DFT results

La2S3 (Pnma), Mg on La's site, site 4c at 0.26 0.25 0.96; HSE06; (1−/1+) transition level above the valence band: 0.87 eV; (1−/1+) transition level below the conduction band: 0.86 eV
HfTi3O8 (P-1), interstitial Hf; r2SCAN with HSE06 band edges (remark: further charges may be stable); (2+/3+) triple donor level above the valence band: 3.38 eV; (2+/3+) triple donor level below the conduction band: 0.68 eV
BaAgSb (P63/mmc), Ag vacancy; HSE06; acceptor ionization energy (1−/0): 0.00 eV; (1−/0) acceptor level below the conduction band: 0.51 eV
a-HfSiNO (atomic ratio Hf:Si:N:O = 18.2:18.2:18.2:45.5), nickel replacing silicon (NiSi), site-averaged; HSE06 (remark: this method failed its lab check in oxides; a learned potential made the glass); (2−/1−) double acceptor level above the valence band: 1.72 eV; (2−/1−) double acceptor level below the conduction band: 2.67 eV
zircon-type ScVO4 (I41/amd), Mo on V's site; HSE06 (remark: further charges may be stable); (0/1+) donor level above the valence band: 3.90 eV; donor ionization energy (0/1+): 0.34 eV
orthorhombic Ba3S4SnTe (Cmcm), tin antisite on the barium site (SnBa); HSE06 (remark: further charges may be stable; From another starting structure this defect rearranged the whole cell, so a lower form exists, its energies are upper limits, and its levels may be wrong); (1+/2+) double donor level above the valence band: 0.27 eV; (1+/2+) double donor level below the conduction band: 2.49 eV; (0/1+) donor level above the valence band: 0.38 eV; donor ionization energy (0/1+): 2.38 eV
ordered Hf0.5Zr0.5O2 (Pc), scandium–scandium complex (ScHf–ScHf), alloy with ordered site occupancy; HSE06 (remark: the host may rearrange around Sc_Hf–Sc_Hf(+1)); (0/1+) donor level above the valence band: 0.52 eV; donor ionization energy (0/1+): 5.06 eV
monoclinic HfO2, tantalum–nitrogen complex (TaHf–NO); HSE06 (remark: N_O–Ta_Hf(+6) has rearranged away from the named sites; N_O–Ta_Hf(+6) may not be converged; the host may rearrange around N_O–Ta_Hf(+5)); (5+/6+) transition level above the valence band: 0.30 eV; (5+/6+) transition level below the conduction band: 5.39 eV
baddeleyite (O2Zr), vacancy–niobium complex (VZr–NbZr); PBE0 (remark: the host may rearrange around Nb_Zr–v_Zr(+1); the host may rearrange around Nb_Zr–v_Zr(0)); (0/1+) donor level above the valence band: 1.98 eV
anatase (O2Ti), oxygen divacancy (VO–VO); HSE06 (remark: the host may rearrange around v_O–v_O(+3); at or just beyond a band edge in HSE06); (3+/4+) transition level above the valence band: 3.73 eV; (3+/4+) transition level below the conduction band: -0.08 eV
orthorhombic BiSbSe3 (Pnma), selenium antisite on the antimony site (SeSb); HSE06; (0/1+) donor level above the valence band: 0.79 eV; donor ionization energy (0/1+): 0.55 eV; acceptor ionization energy (1−/0): 0.91 eV; (1−/0) acceptor level below the conduction band: 0.43 eV
monoclinic C7Y4 (P2_1/c), nitrogen replacing carbon (NC), Wyck. 4e, frac. coords [0.21, 0.12, 0.95]; r2SCAN with HSE06 band edges; (0/1+) donor level above the valence band: 1.17 eV; donor ionization energy (0/1+): 0.01 eV
monoclinic Cu2O7Sr4 (P2_1/c), nitrogen replacing oxygen (NO), 2a site at (0, 0, 0); r2SCAN with HSE06 band edges; (1+/2+) double donor level above the valence band: 0.85 eV; (1+/2+) double donor level below the conduction band: 1.33 eV; (0/1+) donor level above the valence band: 1.24 eV; donor ionization energy (0/1+): 0.93 eV
monoclinic InNbO4 (C2/m), fluorine replacing oxygen (FO), Wyck. 4i, x/a = 0.13, y/b = 0, z/c = 0.99; r2SCAN with HSE06 band edges (remark: further charges may be stable); (0/1+) donor level above the valence band: 3.98 eV
c-In2O3, beryllium replacing indium (BeIn), Wyckoff position 24d at (0.28, 0, 0.25); DD-RSH-CAM; (2+/3+) triple donor level above the valence band: 1.55 eV; (2+/3+) triple donor level below the conduction band: 2.14 eV; (1+/2+) double donor level above the valence band: 1.84 eV; (1+/2+) double donor level below the conduction band: 1.85 eV; (1−/1+) transition level above the valence band: 2.38 eV; (1−/1+) transition level below the conduction band: 1.32 eV
rhombohedral ordered Hf0.75Zr0.25S2 (R-3m), hydrogen at an interstitial site (H_{i}); HSE06; (0/1+) donor level above the valence band: 1.68 eV; donor ionization energy (0/1+): 0.02 eV
orthorhombic ordered Mg0.25Cd0.75O (Pmmm), magnesium self-interstitial (Mg_{i}); r2SCAN with HSE06 band edges (remark: further charges may be stable); (1+/2+) double donor level above the valence band: 1.27 eV; (1+/2+) double donor level below the conduction band: 0.01 eV; donor ionization energy (0/1+): 0.00 eV
beta-Ca3N2, silicon replacing nitrogen (SiN); HSE06 (remark: further charges may be stable); (0/1+) donor level above the valence band: 0.62 eV; donor ionization energy (0/1+): 1.10 eV
Sr3Ta6Si4O26 (P-62m), Fe on Ta's site; HSE06 (remark: further charges may be stable); (0/2+) transition level above the valence band: 0.88 eV; (0/2+) transition level below the conduction band: 3.83 eV; acceptor ionization energy (1−/0): 0.94 eV; (1−/0) acceptor level below the conduction band: 3.77 eV; (2−/1−) double acceptor level above the valence band: 1.24 eV; (2−/1−) double acceptor level below the conduction band: 3.47 eV
monoclinic Ga2S2Te (Cc), hydrogen at an interstitial site (H_{i}); HSE06; (1−/1+) transition level above the valence band: 1.66 eV; (1−/1+) transition level below the conduction band: 0.87 eV
InGaZnO4 (P2/m), N on O's site next to a vacancy of O, an ordered alloy; HSE06; (1+/2+) double donor level above the valence band: 1.02 eV; (1+/2+) double donor level below the conduction band: 1.96 eV; (1−/1+) transition level above the valence band: 2.86 eV; (1−/1+) transition level below the conduction band: 0.12 eV
tetragonal zircon BiO4V (I4_1/amd), oxygen vacancy defect (Va_{O}); r2SCAN with HSE06 band edges (remark: further charges may be stable); (1+/2+) double donor level above the valence band: 2.69 eV; (1+/2+) double donor level below the conduction band: 1.06 eV; (0/1+) donor level above the valence band: 3.11 eV; donor ionization energy (0/1+): 0.63 eV
Ca3In2Si3O12 (Ia-3d), N on O's site; DD-RSH-CAM (remark: further charges may be stable); (1+/2+) double donor level above the valence band: 2.76 eV; (1+/2+) double donor level below the conduction band: 4.77 eV; (0/1+) donor level above the valence band: 3.25 eV; donor ionization energy (0/1+): 4.28 eV
orthorhombic Ca3OSi (Imma), holmium replacing calcium (HoCa), Wyck. 4e, frac. coords [0, 0.25, 0.04]; r2SCAN with HSE06 band edges (remark: further charges may be stable; 4f levels left out); (0/1+) donor level above the valence band: 0.59 eV; donor ionization energy (0/1+): 0.00 eV